DFT results

| formula | symmetry | method | result |
|---|---|---|---|
| Re4S3Se2Te3 | Cm | PBE+D3(BJ) | cell volume V 478.8 Å³; number of formula units Z 2; volume per atom 19.95 Å³ |
| rhombohedral CdTiO3 | - | PBEsol | cell volume V (hexagonal axes, 30 atoms) 353.3 Å³ |
| monoclinic Ge2Si5 | C2/m | r2SCAN | cell volume V (28 atoms) 583.3 Å³ |
| AgInTiS3 | Cmcm | PET-MAD-S 1.6 (machine-learned potential) | cell volume V 519.4 Å³; number of formula units Z 4 |
| rhombohedral In4GaPAs4 | R3m | r2SCAN | cell volume V (hexagonal axes, 30 atoms) 803.6 Å³ |
| trigonal HfNb5C3N3 | P3m1 | r2SCAN-L | cell volume V 134.2 Å³; number of atoms in the cell 12 |
| monoclinic Sn3Pb3S2Se4 | C2 | SOGGA | cell volume V (24 atoms) 623.0 Å³; volume per atom 25.96 Å³ |
| BaNiF6 | R-3m | r2SCAN+rVV10 | cell volume V (hexagonal axes) 316.4 Å³; number of formula units Z 3 |